Computed values

| compound | space group | method | cell volume [Å³] | number of formula units Z |
|---|---|---|---|---|
| barium manganese oxide (Ba3Mn2O7) | I4/mmm | PBE+U | 344.4 | 2 |